Calculations on monoclinic MnRhS4 in P2_1/c with DFT-r2SCAN yield a field gradient Vzz (Mn) of -3.37 ×10²¹ V/m², a field gradient's asymmetry (Mn) of 0.53, a quadrupole coupling size (Mn) of 26.9 MHz, a highest NQR line (Mn) of 7.67 MHz, a field gradient Vzz (Rh) of -4.71 ×10²¹ V/m² and a field gradient's asymmetry (Rh) of 0.26. With r²SCAN+rVV10 and r²SCAN, we obtain for InSiSe3 in C2/m a mean longitudinal polar phonon of 18 meV. With r²SCAN with HSE06 band edges, we obtain for nickel monosilicide/diamond (111) (remark: this method failed its lab check) an electron barrier of 4.66 eV and a hole barrier of 0.64 eV. Calculations on Mg2HgZn2Se5 in Cmc21 (temperature: 300) with derived from AMSET without the carriers' screening of phonons (r²SCAN's bands fitted to HSE06's, with spin-orbit coupling), and from the phonons' Boltzmann equation (r²SCAN+rVV10) yield a peak figure of merit with holes at 600 K for the lattice scaled from 300 K of 0.301. With DFT-r2SCAN, we obtain for delafossite LuAgO2 (temperature: 100) a lattice thermal conductivity along c at 100 K by the Boltzmann equation in r2SCAN of 74.50 W/(m K). Calculations on a (001) slab of marcasite LiO2 (terminated by a half layer of LiO2, with LiO2 beneath, from the bulk band edges) with DFT-r2SCAN yield a surface electron affinity of 4.35 eV. Calculations on Y4CoSb in P21/m with DFT-r2SCAN yield a states at Fermi level with spin-orbit coupling of 0.43 per eV per atom. With DFT (LDA), we obtain for cubic TaWNiAl in F-43m a volume of 14.3 Å³/atom. With r²SCAN+rVV10, we obtain for glassy Si–Ta–Zr–O (13.9 at.% Si, 10.1 at.% Ta, 7.6 at.% Zr and 68.4 at.% O) (remark: a learned potential made the glass; this method failed its lab check; its conductivities tend to be low) a Allen-Feldman thermal conductivity (600 K) of 0.782 W/(m K). With DFT-r2SCAN, we obtain for tetragonal TiTaPdAu in P4mm a field gradient Vzz (Ti) of 1.44 ×10²¹ V/m², a field gradient's asymmetry (Ti) of 0.00, a quadrupole coupling size (Ti) of 8.62 MHz, a highest NQR line (Ti) of 1.85 MHz, a field gradient Vzz (Ta) of 11.4 ×10²¹ V/m² and a field gradient's asymmetry (Ta) of 0.00. Calculations on VSb4O12 in P1 with r²SCAN+U yield a calculated band gap of 1.60 eV. With DFT-r2SCAN, we obtain for monoclinic La4Ag3Au in Pm a formation energy of -0.43 eV/atom. Calculations on BaPuO3 in Pnma with r²SCAN+U yield a field gradient Vzz (Ba) of -7.11 ×10²¹ V/m², a field gradient's asymmetry (Ba) of 0.46, a quadrupole coupling size (Ba) of 40.6 MHz and a highest NQR line (Ba) of 21.0 MHz. With DFT-r2SCAN, we obtain for hexagonal LaZnTl in P6_3/mmc a net spin moment (with spin-orbit coupling) of 0.12 μB per formula unit. Calculations on Li on the Zn site (Li_Zn) in tetragonal Zn3BeS4 in I-42m (2a position (0, 0, 0), optimal growth conditions for forming this defect) with r²SCAN with HSE06 band edges (remark: further charges may be stable) yield a formation energy with Fermi level in mid gap of -0.44 eV. With DFT-r2SCAN, we obtain for triclinic ErFeZn2 in P-1 (remark: 4f moments left out; the magnetic order is undecided) a largest atomic moment of 2.88 μB, a magnetisation of 0.44 T, a size of the spin polarisation at Fermi level of 17 % and a lead of parallel spins over the best other order of 0.0 meV per magnetic atom. Calculations on orthorhombic Co5PtAl6 in Cmmm with DFT-r2SCAN yield a volume of 12.0 Å³/atom. With r²SCAN+U, we obtain for rhombohedral Cu6RhF12 in R-3 a states at the Fermi level per eV per atom of its element (Cu 3d) of 1.10, a states at the Fermi level per eV per atom of its element (Rh 4d) of 0.21 and a states at the Fermi level per eV per atom of its element (F 2p) of 0.092. Calculations on pyrite-type PdN2 (temp. 600 K) with DFT-r2SCAN yield a cubic forces at classical thermal displacements percent of harmonic of 28, a four phonon percent of heat carrying phonons scattering of 20 and a tunnelling percent of conductivity of 6. Calculations on rhombohedral Hf2Mn3Ge in R-3m with DFT-r2SCAN yield a calculated band gap with spin-orbit coupling of 0.00 eV. Calculations on Ca2MgAu2Al3 in Cm with DFT-r2SCAN yield a resistivity times mean free path along worst axis of 21.8 ×10⁻¹⁶ Ω m². With DFT-r2SCAN, we obtain for orthorhombic PbCd3SSe3 in Pmm2 a calculated smallest direct gap of 1.792 eV. With DFT-r2SCAN, we obtain for monoclinic Sr3Ta2O8 in C2/c (temp. 600 K) a frequency below which heat is carried in 100 nm grains (50%) of 51 cm-1 and a frequency below which heat is carried in 100 nm grains (90%) of 188 cm-1. With DFT-r2SCAN, we obtain for monoclinic KTl2PuF6 in C2/m a calculated least direct gap of 0.34 eV and a calculated band gap with spin-orbit coupling of 0.00 eV. Calculations on a (11-20) slab of trigonal CdZn2Se2Te in P3m1 (film 8.4 angstroms in thickness) with HISS+SOC yield a surface electron affinity of 3.57 eV. With HSE06+D3, we obtain for monoclinic In2SeSH2 in Pm (2/2 superlattice) a hole mass (harmonic mean over directions) of 2.661 m_e. Calculations on In(101) on CaWO4(001) (scheelite structure) with r²SCAN+rVV10 (remark: this method failed a lab check: a work of adhesion's change between two substrates) yield a work of separation of 0.330 J/m², a work of adhesion (at most twice the metal's surface energy) of 0.328 J/m² and a contact angle of 111 degrees. Calculations on LaIrZn in Pnma with DFT-r2SCAN yield a nearest neighbours (Ir–Zn) of 2.66 Å and a nearest neighbours (La–Ir) of 3.01 Å. Calculations on tetragonal Sr2SeO5 in I4mm with DFT-r2SCAN (remark: signs depend on the cell's orientation) yield a second-harmonic coefficient (d31) of 0.62 pm/V and a second-harmonic coefficient (d33) of -0.58 pm/V. With PET-MAD-S 1.6+D3(BJ) (machine-learned potential), we obtain for In4AlGaP2As4 in Cm (-0.75% biaxial strain in the (001) plane) an energy relative to the unstrained cell of 1.235 meV/atom and a mean in-plane stress, positive in tension of -1.040 GPa. Calculations on cubic Ag3(SO4)F in P-43m with DFT-r2SCAN (remark: without LO-TO splitting) yield a highest zone-center phonon frequency of 1053 cm-1. With DFT-PBEsol, we obtain for SmLa2O4Br in P4/mmm a density of 6.359 g/cm³, a mean distance to the nearest neighbour of 2.451 Å, a lattice constant a of 4.009 Å, a lattice constant c of 9.295 Å and a mean distance from the La site to its 4 nearest neighbours of 2.263 Å.